Calculations on monoclinic Tl3Sm2DyS6 (space group C2/m, No. 12) with r2SCAN+rVV10 yield a volume of the unit cell of 634.6 Å³ and a number of atoms in the cell of 24. Calculations on tetragonal Ti2CoIr2CuAl2 (space group P-4m2, No. 115) with r2SCAN meta-GGA yield a volume of the unit cell (8 atoms) of 109.6 Å³ and a volume per atom of 13.70 Å³. Calculations on trigonal PbGe8Si3 (space group P3m1, No. 156) with GGA-PBEsol yield a volume of the unit cell of 279.5 Å³ and a number of atoms in the cell of 12. With r2SCAN meta-GGA, we obtain for hexagonal ScV2B6 (space group P6/mmm, No. 191) a volume of the unit cell (9 atoms) of 75.60 Å³. With r2SCAN meta-GGA, we obtain for hexagonal SrIr3Al2 (space group P6/mmm, No. 191) a volume of the unit cell of 105.8 Å³, a number of formula units Z of 1 and a volume per atom of 17.64 Å³. With r2SCAN meta-GGA, we obtain for trigonal ThSiH2 (space group P3m1, No. 156) a volume of the unit cell (4 atoms) of 59.48 Å³. Calculations on W2S3Se (space group Pm) with MACE-MPA-0+D3(BJ) (machine-learned potential) yield a volume of the unit cell of 109.7 Å³ and a number of formula units Z of 1. With HSE06+D3, we obtain for orthorhombic barium vanadium sulfide a volume of the unit cell (Z = 4) of 429.4 Å³. With r2SCAN meta-GGA, we obtain for monoclinic HfMoO5 (space group Pm, No. 6) a volume of the unit cell (Z = 1) of 94.43 Å³. Calculations on cubic Ba4As3 (space group I-43d, No. 220) with PET-OMat-S (machine-learned potential) yield a volume of the unit cell of 1021 Å³, a number of formula units Z of 4 and a volume per atom of 36.45 Å³. Calculations on tetragonal bismuth oxybromide with HSE06 hybrid DFT (remark: doubtful: it relaxed to a cell whose proportions differ from the given one's by over 8%) yield a volume of the unit cell (Z = 2) of 139.1 Å³ and a volume per atom of 23.18 Å³. Calculations on tetragonal CoZn3Te4 (space group P-42m, No. 111) with GGA-PBEsol yield a volume of the unit cell (Z = 1) of 215.1 Å³ and a volume per atom of 26.89 Å³. Calculations on ReSTe (space group R3m) with PBE+D3(BJ) yield a volume of the unit cell (hexagonal axes) of 173.4 Å³ and a number of atoms in the cell of 9. Calculations on Sc2CdS4 (space group Fd-3m) with CHGNet 0.3.0 (machine-learned potential) yield a volume of the unit cell of 1273 Å³ and a number of atoms in the cell of 56. With GGA-PBE, we obtain for monoclinic Na4VO4F (space group Cc, No. 9) a volume of the unit cell of 620.8 Å³ and a number of atoms in the cell of 40. Calculations on tetragonal Zn2O (space group P42/mmc, No. 131) with r2SCAN meta-GGA yield a volume of the unit cell (Z = 2) of 89.52 Å³ and a volume per atom of 14.92 Å³. Calculations on monoclinic ZnUO4 (zinc uranate) (space group P2/c, No. 13) with r2SCAN meta-GGA yield a volume of the unit cell of 145.1 Å³ and a number of atoms in the cell of 12. Calculations on monoclinic AuSn2 (space group C2/c, No. 15) with r2SCAN meta-GGA yield a volume of the unit cell of 286.5 Å³ and a number of atoms in the cell of 12. Calculations on monoclinic Cd(NH3)2F2 (space group C2, No. 5) with r2SCAN+D4 yield a volume of the unit cell of 178.0 Å³ and a number of atoms in the cell of 22. With AM05, we obtain for Al2O3 (space group R3m) a volume of the unit cell (hexagonal axes, 15 atoms) of 137.6 Å³. With GGA-PBEsol, we obtain for cubic Mn3AuN (space group Pm-3m, No. 221) (remark: not the ground state) a volume of the unit cell of 60.25 Å³ and a number of atoms in the cell of 5. With HSE06 hybrid DFT, we obtain for ZrRu3C (space group Pm-3m) a volume of the unit cell of 66.25 Å³ and a number of formula units Z of 1. With SevenNet-l3i5 (machine-learned potential), we obtain for orthorhombic Al3InN4 (space group Cmmm, No. 65) a volume of the unit cell of 154.9 Å³ and a number of formula units Z of 2. Calculations on orthorhombic Ge2ON2 (space group Cmc21, No. 36) with HSE06 hybrid DFT yield a volume of the unit cell of 278.0 Å³ and a number of formula units Z of 4.